Computed values

With r2SCAN+rVV10 shifted to the HSE06 gap, we obtain for Ca₃BN₂I₃ (R32) a direct absorption onset at α = 1 μm⁻¹ of 4.85 eV, a theoretical blueshift of the absorption onset from the bandgap of 0.18 eV, a direct absorption onset at α = 10 μm⁻¹ of 5.11 eV, an absorption coefficient at 589 nm from direct transitions of 0.00 per μm and an ideal solar cell efficiency for a 0.5 μm thick absorber with direct absorption only of 0.0 %. With r2SCAN+rVV10 shifted to the HSE06 gap, we obtain for Cs2LaYSe4 (P-3m1) a direct absorption onset at α = 1 μm⁻¹ of 3.22 eV, a theoretical blueshift of the absorption onset from the bandgap of 0.44 eV, a direct absorption onset at α = 10 μm⁻¹ of 3.42 eV, an absorption coefficient at 589 nm from direct transitions of 0.00 per μm and an ideal solar cell efficiency for a 0.5 μm thick absorber with direct absorption only of 2.3 %. With r2SCAN+rVV10 shifted to the HSE06 gap, we obtain for C₇H₆N₄Zn (C2/c) a direct absorption onset at α = 1 μm⁻¹ of 5.43 eV, a theoretical blueshift of the absorption onset from the bandgap of 0.24 eV, a direct absorption onset at α = 10 μm⁻¹ of 5.70 eV, an absorption coefficient at 589 nm from direct transitions of 0.00 per μm and an ideal solar cell efficiency for a 0.5 μm thick absorber with direct absorption only of 0.0 %. Calculations on Gd₃BiO₄Br₄ (Amm2) with r2SCAN+rVV10 shifted to the HSE06 gap yield a direct absorption onset at α = 1 μm⁻¹ of 4.97 eV, a theoretical blueshift of the absorption onset from the bandgap of 0.10 eV, a direct absorption onset at α = 10 μm⁻¹ of 5.39 eV, an absorption coefficient at 589 nm from direct transitions of 0.00 per μm and an ideal solar cell efficiency for a 0.5 μm thick absorber with direct absorption only of 0.0 %. Calculations on TlSrSeBr (R3m) with r2SCAN+rVV10 shifted to the HSE06 gap yield a direct absorption onset at α = 1 μm⁻¹ of 3.31 eV, a theoretical blueshift of the absorption onset from the bandgap of 0.23 eV, a direct absorption onset at α = 10 μm⁻¹ of 3.88 eV, an absorption coefficient at 589 nm from direct transitions of 0.00 per μm and an ideal solar cell efficiency for a 0.5 μm thick absorber with direct absorption only of 2.3 %. Calculations on wurtz-stannite Li₂CdSnS₄ with r2SCAN shifted to the HSE06 gap yield a direct absorption onset at α = 1 μm⁻¹ of 3.11 eV, a theoretical blueshift of the absorption onset from the bandgap of 0.04 eV, a direct absorption onset at α = 10 μm⁻¹ of 3.84 eV, an absorption coefficient at 589 nm from direct transitions of 0.00 per μm and an ideal solar cell efficiency for a 0.5 μm thick absorber with direct absorption only of 3.4 %. Calculations on Li₄SeO₅ (C2/c) with r2SCAN shifted to the HSE06 gap yield a direct absorption onset at α = 1 μm⁻¹ of 5.50 eV, a theoretical blueshift of the absorption onset from the bandgap of 0.69 eV, a direct absorption onset at α = 10 μm⁻¹ of 5.91 eV, an absorption coefficient at 589 nm from direct transitions of 0.00 per μm and an ideal solar cell efficiency for a 0.5 μm thick absorber with direct absorption only of 0.0 %. Calculations on PbTmInBr₆ (P-31c) with r2SCAN+rVV10 shifted to the HSE06 gap (remark: 4f levels left out) yield a direct absorption onset at α = 1 μm⁻¹ of 3.83 eV, a theoretical blueshift of the absorption onset from the bandgap of 0.05 eV, a direct absorption onset at α = 10 μm⁻¹ of 4.06 eV, an absorption coefficient at 589 nm from direct transitions of 0.00 per μm and an ideal solar cell efficiency for a 0.5 μm thick absorber with direct absorption only of 0.2 %. Calculations on BiCoO(AsO4) (P-1) with r2SCAN+U shifted to the HSE06 gap yield a direct absorption onset at α = 1 μm⁻¹ of 4.19 eV, a theoretical blueshift of the absorption onset from the bandgap of 0.16 eV, a direct absorption onset at α = 10 μm⁻¹ of 4.80 eV, an absorption coefficient at 589 nm from direct transitions of 0.00 per μm and an ideal solar cell efficiency for a 0.5 μm thick absorber with direct absorption only of 0.0 %. Calculations on Cs₂MgGeS₄ (Fddd) with r2SCAN+rVV10 shifted to the HSE06 gap yield a direct absorption onset at α = 1 μm⁻¹ of 4.31 eV, a theoretical blueshift of the absorption onset from the bandgap of 0.40 eV, a direct absorption onset at α = 10 μm⁻¹ of 4.58 eV, an absorption coefficient at 589 nm from direct transitions of 0.00 per μm and an ideal solar cell efficiency for a 0.5 μm thick absorber with direct absorption only of 0.0 %. Calculations on Cs₂RbUF₈ (I-4m2) with r2SCAN+U shifted to the HSE06 gap yield a direct absorption onset at α = 1 μm⁻¹ of 5.67 eV, a theoretical blueshift of the absorption onset from the bandgap of 2.28 eV, a direct absorption onset at α = 10 μm⁻¹ of 5.72 eV, an absorption coefficient at 589 nm from direct transitions of 0.00 per μm and an ideal solar cell efficiency for a 0.5 μm thick absorber with direct absorption only of 0.1 %. With r2SCAN+rVV10 shifted to the HSE06 gap, we obtain for BNH₂F₂ (Cmc2₁) a direct absorption onset at α = 1 μm⁻¹ of 9.99 eV, a theoretical blueshift of the absorption onset from the bandgap of 0.06 eV, a direct absorption onset at α = 10 μm⁻¹ of 11.30 eV, an absorption coefficient at 589 nm from direct transitions of 0.00 per μm and an ideal solar cell efficiency for a 0.5 μm thick absorber with direct absorption only of 0.0 %.